DFT results

Formula; Symmetry; System; Theory; Remark; Result
orthorhombic CsMnHfS3; #63; -; r2SCAN; -; "energy above hull 42 meV/atom; cohesive energy 4.72 eV/atom; states at Fermi level 0.21 per eV per atom; unenhanced Sommerfeld coefficient 2.94 mJ/(mol K²); density 5.19 g/cm³; formation energy with spin-orbit coupling -1.530 eV/atom"
Mo4Si metallic glass; -; -; r2SCAN; a learned potential made the glass; "states at Fermi level 0.69 per eV per atom; bare Sommerfeld coefficient 1.9 ×10⁻⁴ k_B/K per atom"
Ge5SbTe4; I4/mmm; -; r2SCAN+rVV10; -; "energy above hull 100 meV/atom; cohesive energy 3.28 eV/atom; states at Fermi level 0.28 per eV per atom; unenhanced Sommerfeld coefficient 6.6 mJ/(mol K²); density 6.47 g/cm³; formation energy with spin-orbit coupling 0.037 eV/atom"
orthorhombic Rh2Pt7; #69; -; PBEsol+DMFT; -; electronic heat capacity coefficient γ 51.075 mJ/(mol K²)
Co5Ni4; I4/mmm; +0.75% shear strain between [001] and [110]; PBEsol+DMFT; -; electronic heat capacity coefficient γ 193.86 mJ/(mol K²)
monoclinic V4AgAuS8; #8; under 4.5 GPa; PBEsol+DMFT; -; electronic heat capacity coefficient γ 29.99 mJ/(mol K²)
tetragonal YRhC; #131; using the YCoC cell parameters; PBEsol+DMFT; -; electronic heat capacity coefficient γ 3.444 mJ/(mol K²)
MoPt2-type VPt2; Immm; -2.25% biaxial strain in the (010) plane, other dimensions held; PBEsol+DMFT; -; electronic heat capacity coefficient γ 5.406 mJ/(mol K²)